Simulation summary

| compound | space group | system | method | result |
|---|---|---|---|---|
| Bi₂O₆Te(110) surface | Cmce, orthorhombic | top layer O, then Bi, from the bulk band edges | DFT-HSE06 | surface ionization energy 7.64 eV |
| Li2MgSiSe3S | P1 | - | DFT-HSE06 | formation energy -1.15 eV per atom |
| GaSr₂Zn₃ | Cm, monoclinic | - | DFT-r2SCAN | volume 23.6 Å³ per atom |
| Fe₆Sn₂₃ | Fm3̄m, cubic | - | DFT-r2SCAN | calculated band gap 0.00 eV |
| N₄Tb₅Y | P3̄m1, trigonal | - | DFT-r2SCAN | shear modulus 48 GPa; Young's modulus 123 GPa |
| Ca3Cu2 | Cmc21 | - | r²SCAN+rVV10 | calculated layer band gap 0.00 eV |
| KTlPu2Br8 | P2/m | - | r²SCAN+U | sizes of spin moments (with spin-orbit coupling, Pu) 4.62 μB |
| GeNi₃PdSi₃ | R3, rhombohedral | - | SevenNet-0 (machine-learned potential) | formation energy -0.39 eV per atom |
| Ir₂O₆Sc | P3̄1m, trigonal | - | DFT-r2SCAN | volume 11.3 Å³ per atom |
| Hf₃MgN₄ | Pm3̄m, cubic | - | DFT-r2SCAN | highest phonon frequency 613 cm-1; mean phonon frequency 350 cm-1; Debye temperature of the mean phonon frequency 672 K; widest phonon gap 105 cm-1; zero point energy 65.2 meV/atom; isochoric specific heat at 298 K 0.249 J/(g K) |
| Co₃Cu₅(011̄8) surface | R3̄m, rhombohedral | - | DFT-PBEsol | work function 5.02 eV |
| B₂CS | I4̄2d, tetragonal | - | DFT-r2SCAN | electrons per atom (filled shells, B 2p) 2.1; electrons per atom (filled shells, C 2p) 3.4; band centre from the valence band top (filled shells, C 2p) -4.46 eV; electrons per atom (filled shells, S 3p) 4.0; band centre from the valence band top (filled shells, S 3p) -5.99 eV |